Computed values

| formula | space group | system | theory | remark | result |
|---|---|---|---|---|---|
| Ho(SeO3)F | P21/c | at 300 K | r2SCAN | - | lattice thermal conductivity (a) 3.5 W/(m K); lattice thermal conductivity (b) 2.8 W/(m K); lattice thermal conductivity (c) 2.7 W/(m K) |
| TlCoVS3 | P21/m | - | r2SCAN | - | largest spin moment within a sphere 1.92 μB |
| Co4Ni | I4/m | (110) surface, 11.6 Å film | MS0 | - | density of states within about 0.2 eV of the Fermi level 0.814 states/eV per atom; spin polarisation near the Fermi level -65.33 %; largest spin moment on one atom 2.042 μB |
| TiSi2 | Pnma, No. 62 | - | r2SCAN | - | mean interband ε2 from 800 to 2500 nm 39 |
| La2Cr2CSi2 | I4/mmm, No. 139 | under 4 GPa pressure | r2SCAN | - | change in volume -7.092 % |
| CrIr2Pt | P4/mmm | - | r2SCAN | - | states at the Fermi level per eV per atom of its element (Cr 3d) 0.87; states at the Fermi level per eV per atom of its element (Ir 5d) 0.75; states at the Fermi level per eV per atom of its element (Pt 5d) 0.45 |
| Sr3Cu2Fe2O5S2 | I4/mmm, No. 139 | -1% (001) biaxial strain | PBEsol+DMFT | - | theoretical band gap 1.55 eV |
| CaPt2B2C | I4/mmm | - | PET-OMat-S (machine-learned potential) | without LO-TO splitting | highest zone-center phonon frequency 1327 cm-1 |
| HfV3S6 | R-3, No. 148 | - | LDA | - | mean electron effective mass 1.48 m_e |
| Mg3FeAl9Si5 | P-62m | - | r2SCAN | - | rms displacement along one axis at 298 K (Mg) 0.108 Å; rms displacement along one axis at 298 K (Fe) 0.061 Å; rms displacement along one axis at 298 K (Al) 0.100 Å; rms displacement along one axis at 298 K (Si) 0.085 Å |
| ordered SrSe0.25Te0.75 | Cmmm, No. 65 | - | mBEEF | - | formation energy -2.03 eV/atom |
| Mg3MoO6 | R3, No. 146 | free holes | r2SCAN + SOC | - | Seebeck coefficient at 300 K (doping 1e+18 per cm³) 701 μV/K; Seebeck coefficient at 300 K (doping 1e+19 per cm³) 504 μV/K; Seebeck coefficient at 300 K (doping 1e+20 per cm³) 314 μV/K; Seebeck coefficient at 300 K (doping 1e+21 per cm³) 161 μV/K |
| ordered Zr0.5Ti0.5PtSi | R3m, No. 160 | - | r2SCAN | - | mean electron effective mass 0.48 m_e |
| Cu2MgSiS4 | Pmn21, No. 31 | Mg-on-Cu antisite defect, in the growth limit that most favours this defect | r2SCAN with HSE06 band edges | further charges may be stable | formation energy with Fermi level at valence band top (charge +1) -0.21 eV; formation energy with Fermi level at valence band top (charge -1) 5.46 eV |
| SrMgZn2 | R-3m, No. 166 | - | PBEsol | - | lowest optical phonon at the zone centre (negative if imaginary) 79.34 cm⁻¹; resistivity from phonons at 300 K (in the basal plane) 15.98 μΩ cm; resistivity from phonons at 300 K (along c) 35.75 μΩ cm; electron-phonon coupling constant λ 0.475; electrons' mean free path at 300 K 6.808 nm |
| Cu2MoSe4 | I-42m, No. 121 | - | r2SCAN+rVV10 | - | rms displacement along one axis at 0 K (Cu) 0.049 Å; rms displacement along one axis at 0 K (Mo) 0.035 Å; rms displacement along one axis at 0 K (Se) 0.045 Å |
| NbV2S(010) surface | Cmcm, No. 63 | terminated by S over 2 V | r2SCAN | - | tensile surface stress averaged over directions 3.1 N/m |
| SrDy2O4 | Pnma, No. 62 | T/K = 600 | r2SCAN | - | lattice thermal conductivity 2.3 W/(m K); isotopically pure lattice thermal conductivity 2.3 W/(m K); lattice thermal conductivity in 100 nm grains 2.0 W/(m K); lattice thermal diffusivity 0.86 mm²/s; isochoric heat capacity 2.71 MJ/(m³ K); heat capacity weighted anharmonic linewidth percent of frequency 6.1 |
| Sc3Co | Immm, No. 71 | - | r2SCAN | - | net magnetic moment 0.03 μB/atom |
| GdCuOSe | P4/nmm, No. 129 | - | r2SCAN shifted to the HSE06 gap | - | theoretical onset above band gap 0.05 eV; onset of direct absorption at 10 per μm 3.14 eV; direct absorption at 589 nm 0.00 per μm; efficiency of an ideal solar cell 0.5 μm thick by direct absorption 11.9 % |
| C4H9PO4Se | Pc | at 4 GPa | r2SCAN+D3(BJ) | - | volume 8.8 Å³/atom |
| CaSF | Cmce, No. 64 | T/K = 600 | r2SCAN | - | lattice thermal conductivity (a) 1.5 W/(m K); lattice thermal conductivity (b) 2.2 W/(m K); lattice thermal conductivity (c) 2.2 W/(m K) |
| MgBe2As2 | P-3m1, No. 164 | - | HSE06 + SOC | - | undoped Seebeck coefficient (600 K) -234 μV/K; undoped Seebeck coefficient (900 K) -188 μV/K |
| LiBC4N4 | P-43m, No. 215 | - | HSE06 | - | theoretical smallest direct gap 8.167 eV |